DFT results

Calculations on NaV3O7(1 1 1) surface (C2) with r2SCAN (remark: may be polar) yield a surface energy of 0.73 J/m2.
Calculations on indium monophosphide (InP) with r²SCAN+rVV10 shifted to the HSE06 gap yield a direct absorption at 589 nm of 4.8 per μm and an efficiency of an ideal solar cell 0.5 μm thick by direct absorption of 30.6 %.
Calculations on trithorium tetraphosphide (Th3P4) (R-3m) with PBEsol yield a shear modulus (Hill average) of 23.66 GPa, a Young's modulus (Hill average) of 64.35 GPa, an elastic constant C11 of 135.1 GPa, an elastic constant C12 of 96.85 GPa, an elastic constant C13 of 76.09 GPa and an elastic constant C33 of 64.88 GPa.
With r2SCAN, we obtain for La2Cu3GaGe4 (P-4m2) a mean Bader charge (La) of 1.53 e, a mean Bader charge (Cu) of -0.25 e, a mean Bader charge (Ga) of 0.08 e and a mean Bader charge (Ge) of -0.59 e.
Calculations on LaBiO2Cl2 (P4mm) with r²SCAN shifted to the HSE06 gap with spin–orbit coupling yield a refractive index at 589 nm (across c) of 2.32 and a refractive index at 589 nm (along c) of 2.20.
With optPBE-vdW, we obtain for Ta2AuNiCu2In2 (P-4m2) a volume of 16.5 Å³/atom.
Calculations on P63/mmc Mg(0001) on P4/mmm MnPt(101) with r²SCAN+rVV10 yield a work of separation of 2.45 J/m², a shortest distance across of 2.57 Å and a contact potential of -1.12 eV.
With r2SCAN, we obtain for Ag2Cu2TeO6 (C2/m) (calculated at 300 K) a lattice thermal conductivity of 5.7 W/(m K), an isotopically pure lattice thermal conductivity of 5.8 W/(m K), a lattice thermal conductivity in 100 nm grains of 4.2 W/(m K), a lattice thermal diffusivity of 2.4 mm²/s, an isochoric heat capacity of 2.40 MJ/(m³ K) and a heat capacity weighted anharmonic linewidth percent of frequency of 3.3.
With PBEsol+DMFT at 600 K, we obtain for TlFeO3 (Pnma) a magnetic ions' share of the states at the poorer edge of that gap of 0.00 %.
With r2SCAN, we obtain for EuCu2Ge2 (I4/mmm) a states at the Fermi level of 0.50 per eV per atom.
Calculations on TbAsSe (Pnma) with r2SCAN yield a sunlight absorbed by an opaque piece of 57 %, a daylight through a 10 nm film of 34 %, a width of hyperbolic range of 0.00 eV and a mean interband ε2 from 800 to 2500 nm of 16.
Calculations on Bi3O4Br (Pnna) with r2SCAN yield an electron Frohlich coupling of 1.99, an electron polaron binding of 68 meV, an electron polaron mass of 0.53 m_e, a hole Frohlich coupling of 8.31 and a mean longitudinal polar phonon of 33 meV.